First-principles data

With r²SCAN, we obtain for Li3Cu2Ge2 (R-3m, No. 166) a plasma frequency of 5.94 eV, a rms Fermi velocity of 8.87 ×10⁵ m/s, a resistivity times mean free path of 12.9 ×10⁻¹⁶ Ω m², a lowest plasma frequency of 5.35 eV, a highest plasma frequency of 6.22 eV and a resistivity times mean free path along best axis of 11.9 ×10⁻¹⁶ Ω m². With r²SCAN, we obtain for BaPt4B4 (I4/m, No. 87) a plasma frequency of 3.46 eV, a rms Fermi velocity of 5.92 ×10⁵ m/s, a resistivity times mean free path of 25.0 ×10⁻¹⁶ Ω m², a lowest plasma frequency of 2.68 eV, a highest plasma frequency of 4.64 eV and a resistivity times mean free path along best axis of 14.5 ×10⁻¹⁶ Ω m². With r²SCAN, we obtain for BaMgGa4 (P6/mmm, No. 191) a plasma frequency of 5.90 eV, a rms Fermi velocity of 7.90 ×10⁵ m/s, a resistivity times mean free path of 12.2 ×10⁻¹⁶ Ω m², a lowest plasma frequency of 3.49 eV, a highest plasma frequency of 6.80 eV and a resistivity times mean free path along best axis of 9.60 ×10⁻¹⁶ Ω m². With r²SCAN, we obtain for ZrCuAl2 (P4/mmm, No. 123) a plasma frequency of 4.90 eV, a rms Fermi velocity of 6.44 ×10⁵ m/s, a resistivity times mean free path of 14.1 ×10⁻¹⁶ Ω m², a lowest plasma frequency of 4.63 eV, a highest plasma frequency of 5.40 eV and a resistivity times mean free path along best axis of 10.9 ×10⁻¹⁶ Ω m².